Simulation summary

AcAsS3 (Pna21) was studied in r2SCAN+rVV10, where its calculated minimum direct energy gap equals 1.51 eV and its calculated band gap with SOC equals 1.44 eV.
Within DFT-HSE06, CaMgZn2Al (I-4m2) (ε_biax = +1.5% in the (001) plane) is found to have a calculated energy band gap of 0.0 eV.
Within PBEsol+DMFT at 600 K with a fixed double counting, paramagnetic, chromium(III) phosphide (Pnma) (double counting: fixed, bands: pbesol, kelvin: 600) is found to have a DMFT gap in the paramagnetic phase of 0.0 eV, a DMFT mass renormalization of 3.60, a DMFT Sommerfeld coefficient per mole of formula units of 23.5 mJ/(mol K²), a largest long-lived local moment along one axis in paramagnetic DMFT of 1.60 μ_B and a largest DMFT instantaneous on-site magnetic moment (z component) of 2.49 μ_B.
Within DFT-HSE06, K3NaOs2O9 (P6_3/mmc) is found to have a magnitude of the largest Os magnetic moment within atomic spheres of 0.36 μ_B and a magnitude of the largest O magnetic moment within atomic spheres of 0.15 μ_B.
Ba2Sr3CaMg2Si4O16 (Pm) was studied in DFT-r2SCAN, where its a-axis hole mass mh,a equals 2.0 m₀, its mh* (∥ b) equals 9.9 m₀ and its m*h,∥c equals 10 m₀.
Within DFT-r2SCAN, SrYGa3O7 (Cmm2) (remark: has imaginary modes) is found to have a minimum phonon frequency (negative if imaginary) of -69 cm^-1, an ω_max of 831 cm^-1 and a zone-center wavenumber νLO of the highest longitudinal mode of 831 cm^-1.
NiPt6Cu (P4/mmm) was studied in DFT-r2SCAN, where its Ni 3d PDOS at EF (states/eV/Ni atom) equals 1.32, its Pt 5d PDOS at EF (states/eV/Pt atom) equals 0.81 and its Cu 3d PDOS at EF (states/eV/Cu atom) equals 0.17.
K2BiIO6 (Fm-3m) was studied in DFT-r2SCAN, where its potassium electric field gradient (Vzz) equals 0.00 ×10²¹ V/m², its bismuth electric field gradient (Vzz) equals 0.00 ×10²¹ V/m², its iodine electric field gradient (Vzz) equals 0.00 ×10²¹ V/m², its oxygen electric field gradient (Vzz) equals 16.6 ×10²¹ V/m², its EFG asymmetry parameter η at the O site equals 0.00 and its magnitude of e²qQ/h at the O site equals 10.3 MHz.
Within DFT-r2SCAN, Sc6ZnBi2 (P-62m) is found to have a minimum Sc–Zn interatomic distance of 2.76 Å and a minimum Sc–Bi interatomic distance of 3.02 Å.
Within DFT-r2SCAN, MoTc6Ni (P-6m2) is found to have a formation energy per atom of 0.1 eV atom⁻¹.
Within r2SCAN+rVV10, Cu3TiTe3Se (R3m) is found to have a copper electric field gradient (Vzz) of -1.70 ×10²¹ V/m², an EFG asymmetry parameter η at the Cu site of 0.74, a magnitude of e²qQ/h at the Cu site of 9.03 MHz, a maximum copper nuclear quadrupole resonance (NQR) frequency of 4.90 MHz, a titanium electric field gradient (Vzz) of 0.00 ×10²¹ V/m² and a tellurium electric field gradient (Vzz) of -18.8 ×10²¹ V/m².
Within DFT-HSE06, C12H10N4 (P2_1/c) is found to have a calculated energy band gap of 3.4 eV.
Within r2SCAN+rVV10, the (0001) surface of CaIn2SbAs (P-3m1) is found to have a surface formation energy of 0.9 J/m^2.
Within DFT-r2SCAN, Y2CS(01-12) (R-3m) (terminated by Y over CS) (remark: The ionisation energy lies outside the usual range, so it may be wrong) is found to have an average surface stress (fxx + fyy)/2 (positive in tension) of 0.5 N/m.
Within DFT-r2SCAN, Zr4RhPt (Cmmm) is found to have a plasma frequency of 4.63 eV, an rms electron group velocity at EF of 5.19 ×10⁵ m/s, a bulk resistivity × electron mean free path of 12.6 ×10⁻¹⁶ Ω m², an ωp,min of 4.47 eV, an ωp,max of 4.77 eV and a resistivity × MFP along the best axis of 11.9 ×10⁻¹⁶ Ω m².
Within DFT-r2SCAN, Nb4B3C2(110) (Cmcm) (terminated by Nb over Nb and C) is found to have a surface formation energy of 3.4 J/m^2.
Within optB88-vdW, TiNi2Si (Fm-3m) is found to have a lowest optical-branch frequency at the BZ center (negative for an imaginary mode) of 109.5 cm^-1.
BeZn2STe2 (P63mc) (+3% biaxial strain in the (11-20) plane, other dimensions held) was studied in PET-OMAD-S (machine-learned potential), where its lowest optical-branch frequency at the BZ center (negative for an imaginary mode) equals 30.24 cm^-1.
The (001) surface of NbMo (Fd-3m) (12.8 Å film) was studied in DFT-HSE06, where its DOS within ~0.2 eV of EF equals 0.743 states/eV per atom.
Within PET-MAD-S 1.6 (machine-learned potential), Zn2Pd6B (Fm-3m) (on the lattice of Mg2Pd6B) is found to have a polycrystalline longitudinal elastic wave velocity vl of 4.390 km/s, a polycrystalline shear wave velocity of 2.228 km/s and a Debye temperature ΘD from the average sound velocity of 304.1 K.
Within r2SCAN+rVV10, AgPuBr6 (C2/m) is found to have an E above hull of 30 meV per atom, an E_coh of 3.05 eV atom⁻¹, a crystallographic density Dx of 5.56 g/cm3 and a formation energy E_f calculated with spin–orbit coupling (SOC) of -1.064 eV atom⁻¹.
RbMnRuCl6 (P312) was studied in r2SCAN + spin-orbit coupling, where its MAE density equals 0.37 MJ/m³, its anisotropy energy E_ani equals 0.30 meV per magnetic atom and its spin magnetization μ₀M equals 0.18 T.
The As vacancy in BaZnAsF (P4/nmm) (at the defect's most favorable μ limit) was studied in r2SCAN with HSE06 band edges, where its formation energy with the Fermi level at midgap equals 1.35 eV.
NbTiMoCo (P4mm) was studied in DFT-r2SCAN, where its DOS within ~0.4 eV of EF equals 0.851 states/eV per atom.